Computed values

trigonal strontium actinium osmium oxide SrAcOsO₆ (P-31c) was studied in r²SCAN, where its formation energy from the elements equals -2.27 eV/atom.

Within r²SCAN+U, triclinic bismuth chromium protactinium oxide Bi₂CrPaO₆ (P1) is found to have a T_MFA of 25 K, a Curie-Weiss temperature θ_CW of 20 K, a total magnon bandwidth W_mag of 9.2 meV, a spin-wave velocity along the fastest direction of 1.5 km/s and a smallest spin wave velocity of 0.12 km/s.

Within LDA, Sn6SiO8 (F-43m) (remark: doubtful) is found to have a hole effective mass (harmonic mean over directions) of 1.514 mₑ.

monoclinic sodium iron sulfide NaFeS₂ (C2/m) was studied in r²SCAN+rVV10, where its net magnetization equals 0.00 μB/atom.

orthorhombic scandium selenide Sc₂Se₃ (Fddd) was studied in r²SCAN, where its shear modulus μ equals 35.4 GPa, its Young's modulus equals 86.5 GPa, its ν equals 0.22, its ρ equals 4.48 g/cm3, its bulk modulus equals 51.6 GPa and its universal elastic anisotropy (A_U) equals 0.11. Experiment gives Sc2Se3 (Fddd) a density of 4.55 g/cm³ (Sc2S3 type, orthorhombic, 298 K).

Within r²SCAN+rVV10, amorphous Sb19S76Se5 is found to have a mass density of 3.114 g/cm3 and an average bond length of 2.318 angstrom.

monoclinic intermetallic Pd₈AgGa₂ (C2/m) was studied in r²SCAN, where its ⟨ε_2^inter⟩ (800–2500 nm) equals 40.

platinum silicide (011) [Pnma]/Na₂HgO₂(001) [I4/mmm] was studied in r²SCAN+rVV10 with HSE06 band edges (remark: this method failed a lab check: a barrier's change between two metals on one substrate), where its Schottky barrier Φ_n equals 1.79 eV and its Schottky barrier Φ_p equals 1.01 eV.

Within HSE, monoclinic rubidium lanthanum praseodymium telluride Rb₃La₂PrTe₆ (C2/m) (remark: 4f levels left out) is found to have a calculated E_g^dir of 2.55 eV.

The neutral hydrogen interstitial (Hᵢ) in tetragonal intermetallic La₂ScZn (P4mm) (32-atom cell, from the pure elements) was studied in MACE-MPA-0 (machine-learned potential), where its energy of formation equals -0.88 eV.

Within r²SCAN+U, Na2MnNpCl8 (P2/m) is found to have a ΔE_hull of 37 meV per atom and a ρ of 3.22 g/cm3.

monoclinic platinum aluminum telluride PtAlTe₄ (C2/m) was studied in r²SCAN+rVV10, where its density of states at the Fermi level with spin-orbit coupling equals 0.35 per eV per atom.

Within PET-OMat-S (machine-learned potential), chlorine at the sulfur position (Cl_S) (site 5 of 7) in monoclinic W₃TaS₇Se (Pm) (1 in 28) (remark: doubtful: it includes the strain energy of another functional's geometry) is found to have an energy of substitution of -0.14 eV.

orthorhombic FeTe₂O₅ (Pna2₁) was studied in r²SCAN+U shifted to the HSE06 gap, where its a-axis refractive index at 589 nm equals 2.26, its refractive index along the b axis at 589 nm equals 2.26 and its refractive index for 589 nm light polarised parallel to the c-axis equals 2.23.

orthorhombic KGe₂N₃ (Cmc2₁) was studied in HSE, where its volume per atom equals 13.0 Å3/atom.

monoclinic bismuth cadmium bromide BiCd₃Br₃ (Pm) was studied in r²SCAN+rVV10, where its formation energy from the elements equals -0.57 eV/atom.

Rh2AuIn4 (R-3m) was studied in r²SCAN, where its ε_2 at 3 eV excluding the intraband (Drude) term equals 10 and its ε_2 at 5 eV excluding the intraband (Drude) term equals 6.3.

Within GGA-PBEsol, rhombohedral gallium oxide Ga₂O₃ (R-3) (at 6 GPa) is found to have an ε_s of 14.2. In experiments on Ga2O3 (β, monoclinic, C2/m) at ambient pressure, the static permittivity is 10.

TaWMo2C4 (P3m1) was studied in PET-OMat-S (machine-learned potential), where its B_0 equals 336 GPa.

tetragonal intermetallic LaTa₂Ir₂ (I4/mmm) was studied in the Boltzmann equation for a metal (r²SCAN, scaled by Ziman's formula, with PBEsol's spin-orbit correction), where its phonon-limited resistivity at 77 K from the Ziman formula (r2SCAN, including any spin-orbit correction) equals 3.55 μΩ·cm.

A tellurium vacancy defect (Vac_Te) in monoclinic ordered ZnTe₀.₅S₀.₅ (Cm) (site 2a at 0.43 0 0.79) was studied in r²SCAN with HSE06 band edges (remark: further charges may be stable), where its (+2/0) CTL above the VBM equals 0.89 eV and its (+2/0) CTL below the CBM equals 1.21 eV.

Within HSE, free carriers (electrons) in cubic erbium aluminum carbide Er₃AlC (Pm-3m) is found to have a thermopower S with 1e+18 carriers/cm³ at room temperature of -29 μV/K, a thermopower S with 1e+19 carriers/cm³ at room temperature of -30 μV/K, a thermopower S with 1e+20 carriers/cm³ at room temperature of -36 μV/K and a thermopower S with 1e+21 carriers/cm³ at room temperature of -23 μV/K.

Within PET-MAD-S 1.6 (machine-learned potential), the (11-20) surface of BaMgAu2Al2 (P-3m1) (4.5 Å film) is found to have a surface energy γ of 0.90 J/m2.

Within HSE, a beryllium–vacancy defect pair (Be_Ga–Vac_In) in CuAu-I ordered In₀.₅Ga₀.₅As (an ordered alloy) (remark: Be_Ga–v_In can rearrange into a lower defect) is found to have a metastable (-1/-2) CTL above the VBM of 0.48 eV and a metastable (-1/-2) CTL below the CBM of 0.15 eV.